Simulation summary

| Formula | Space group | Case | Functional | Remark | Result |
|---|---|---|---|---|---|
| Cs2MnInCl6 | R-3m, #166 | - | r2SCAN+U+rVV10 shifted to the HSE06 gap | - | direct absorption onset at α = 10 μm⁻¹ 1.82 eV; theoretical maximum power conversion efficiency of a 0.5 μm thick solar cell from direct absorption 7.6 % |
| BaPdPtSb2 | I4/mmm, #139 | - | r²SCAN | - | ωp 3.7 eV; RMS Fermi speed 0.61 ×10⁶ m/s; D(EF) including both spins 0.36 per eV per atom; electron-phonon interaction constant λel-ph 0.44; transport electron-phonon coupling constant 0.43; energy below which phonons contribute 50% of the transport coupling constant λtr 9.6 meV |
| cubic AlP(110) covered by rhombohedral B6P(01-12) | - | - | r2SCAN+rVV10 with HSE06 band edges | - | VBM of B6P relative to AlP -0.20 eV; CBM of B6P relative to AlP 0.74 eV |
| C30H22Cl2CuN2O12 | P-1, #2 | - | HSE06 | - | maximum absolute site-projected moment within Cu spheres 0.74 μB |
| SrRhGe3 | I4mm | at 7.5 GPa | HSE06 | - | calculated bandgap 0.0 eV |
| ordered Sn0.5Ge0.25Si0.25 | I-42d, #122 | - | HSE06+D3 | - | calculated bandgap 0.9 eV |
| Ge2Si | Fm-3m, #225 | - | PBEsol | - | atomic volume 19 Å3/atom |
| B5H9 | I4mm, #107 | - | r²SCAN | - | bulk modulus K 4 GPa |
| Ac2AuIrO8 | P-1 | - | r²SCAN | - | hole mass 3° off the a-axis 1.6 m₀; hole effective mass mh* at 19° from [001] 3.1 m₀; effective mass of holes at 19° to the ac-plane normal 20 m₀ |
| UCo4Ga | F-43m, #216 | - | optB86b-vdW+SOC | - | density of states within about 0.2 eV of the Fermi energy 1.226 states/eV per atom |
| In2BiS | P4/mmm, #123 | - | PBEsol | - | atomic volume 26 Å3/atom |
| FrMnCl3 | P6_3/mmc, #194 | - | r2SCAN+U+rVV10 | - | Mn–Cl nearest-neighbor distance 2.54 Å; Fr–Cl nearest-neighbor distance 3.66 Å |
| weberite (Na2MgAlF7) | - | n-type carriers | r2SCAN+SOC | - | 300 K Seebeck coefficient when doped to 1e+18 carriers per cubic centimeter -422 uV/K; 300 K Seebeck coefficient when doped to 1e+19 carriers per cubic centimeter -230 uV/K; 300 K Seebeck coefficient when doped to 1e+20 carriers per cubic centimeter -77 uV/K |
| low-temperature monoclinic Na2B12H12 | - | n-type carriers | r2SCAN+SOC | - | 900 K Seebeck coefficient when doped to 1e+18 carriers per cubic centimeter -561 uV/K; 900 K Seebeck coefficient when doped to 1e+19 carriers per cubic centimeter -364 uV/K; 900 K Seebeck coefficient when doped to 1e+20 carriers per cubic centimeter -178 uV/K |
| Ni3In2Bi5 | C2/m, #12 | - | r²SCAN | - | ρ 9.81 g/cm^3; energy relative to competing phases 27 meV/atom; cohesive energy 3.08 eV per atom; DOS at the Fermi level 0.42 per eV per atom |
| TiCr2AlC2 | P6_3/mmc, #194 | - | PBEsol | - | vt (polycrystal) 5.109 km/s; Debye temperature from elastic wave velocities 764.4 K |
| RbTiIBr4 | C2/m, #12 | - | r2SCAN+rVV10 | - | electric field gradient Vzz at Rb -1.06 ×10²¹ V/m²; quadrupole asymmetry parameter for rubidium 0.16; modulus of the rubidium nuclear quadrupole coupling e²Qq/h 3.42 MHz; position of the highest-frequency peak in the rubidium NQR spectrum 1.72 MHz; electric field gradient Vzz at Ti -2.15 ×10²¹ V/m²; quadrupole asymmetry parameter for titanium 0.88 |
| BaNiPdP4 | I-4m2, #119 | - | HSEsol | - | atomic volume 18 Å3/atom |
| Cs2LiYF6 | Fm-3m, #225 | - | r²SCAN | - | atomic volume 17 Å3/atom |
| HfSiSe | P4/nmm, #129 | - | r²SCAN | - | shortest Si–Si distance 2.50 Å; Hf–Se nearest-neighbor distance 2.74 Å |
| PuAl4 | Imma | - | r²SCAN | - | plasma energy ħω_p 1.72 eV; root mean square (RMS) electron velocity on the Fermi surface 1.82 ×10⁵ m/s; electrical resistivity times electron MFP 35.3 ×10⁻¹⁶ Ω m²; lowest free-carrier plasma energy 1.57 eV; highest plasma frequency ωp in any direction 1.96 eV; ρλ along the most favorable axis 30.1 ×10⁻¹⁶ Ω m² |
| VReS4 | Cm | at 4 GPa | r2SCAN+D3(BJ) | - | lattice constant a 12.11 Å; b lattice parameter 3.129 Å; unit-cell edge length c 5.579 Å; ρ 6.332 g/cm^3; mean distance to the closest neighbouring atom 2.331 Å; average S-site bond length (3 nearest neighbors) 2.359 Å |
| amorphous Zr0.9La0.1O1.67N0.19 deposited on GaN | - | - | dielectric-dependent PBE0 | a learned potential made the glass | calculated Eg,ins 4.904 eV |
| Al7BN8 | Cm | - | r²SCAN | signs depend on the cell's orientation | linear electrooptic coefficient r11 (ionic term) -1.64 pm/V; linear electrooptic coefficient r62 (ionic term) 1.03 pm/V; linear electrooptic coefficient r21 (ionic term) 0.93 pm/V; linear electrooptic coefficient r42 (ionic term) -0.91 pm/V; linear electrooptic coefficient r53 (ionic term) 0.84 pm/V; linear electrooptic coefficient r31 (ionic term) 0.73 pm/V |